Calculated properties

BaTeO3 (P21/m), (001) surface, atoms: as cut, against: SiC | band alignment (HSE06, as a correction to r2SCAN) | HSE06 electron injection barrier from cubic SiC 2.11 eV | hole barrier height Φ_h from cubic-phase SiC (HSE06) -0.44 eV | HSE06 minimum band offset with respect to cubic SiC -0.44 eV